Simulation summary

crystal, space group, functional, remark, result, observed
tetragonal Ba₂CaAg₃Sb₄, "P4̄m2, tetragonal", r2SCAN+rVV10, -, energy above the convex hull 47 meV atom⁻¹; atomisation energy per atom 3.49 eV per atom; D(EF) 0.12 per eV per atom; unrenormalised electronic heat capacity coefficient 2.8 mJ/(mol K²); mass per unit volume 6.51 g/cm³; formation energy per atom including spin-orbit coupling -0.755 eV per atom, -
trigonal BiPdSe, "P3m1, trigonal", r2SCAN, -, energy above the convex hull 97 meV atom⁻¹; atomisation energy per atom 3.28 eV per atom; D(EF) 0.41 per eV per atom; unrenormalised electronic heat capacity coefficient 2.91 mJ/(mol K²); mass per unit volume 9.45 g/cm³; formation energy per atom including spin-orbit coupling -0.282 eV per atom, "BiPdSe (padmaite, P213): density = 9.86 g/cm³ (calculated from X-ray cell)"
a-Ge₄₇Te₅₃, -, r2SCAN+rVV10, a learned potential made the glass, phonon contribution to the entropy at room temperature 5.51 k_B per atom; ZPE 20.7 meV atom⁻¹, -
HgZnTe2, R3m, r2SCAN+rVV10, -, heat capacity Cv at 50 K 51.6 J/(mol K); heat capacity Cv at 100 K 80.4 J/(mol K); heat capacity Cv at 200 K 94.0 J/(mol K); heat capacity Cv at 298 K 97.2 J/(mol K); heat capacity Cv at 600 K 99.2 J/(mol K); heat capacity Cv at 1000 K 99.6 J/(mol K), -
La2Cu3In5, Ibam, r2SCAN, -, energy above the convex hull 13 meV atom⁻¹; atomisation energy per atom 3.59 eV per atom; D(EF) 0.42 per eV per atom; unrenormalised electronic heat capacity coefficient 9.9 mJ/(mol K²); mass per unit volume 7.63 g/cm³, -
hexagonal Zr₆CuAs₂, "P6̄2m, hexagonal", r2SCAN, -, energy above the convex hull 21 meV atom⁻¹; atomisation energy per atom 5.60 eV per atom; D(EF) 0.82 per eV per atom; unrenormalised electronic heat capacity coefficient 17.46 mJ/(mol K²); mass per unit volume 7.10 g/cm³, -
monoclinic CuPtS₄, "C2/c, monoclinic", r2SCAN+rVV10, -, heat capacity Cv at 50 K 35.4 J/(mol K); heat capacity Cv at 100 K 72.6 J/(mol K); heat capacity Cv at 200 K 115.2 J/(mol K); heat capacity Cv at 298 K 131.4 J/(mol K); heat capacity Cv at 600 K 144.6 J/(mol K); heat capacity Cv at 1000 K 147.6 J/(mol K), -
cubic Rh₂TiGa, "Fm3̄m, cubic", r2SCAN, -, energy above the convex hull 36 meV atom⁻¹; atomisation energy per atom 5.52 eV per atom; D(EF) 0.73 per eV per atom; unrenormalised electronic heat capacity coefficient 6.84 mJ/(mol K²); mass per unit volume 9.56 g/cm³, -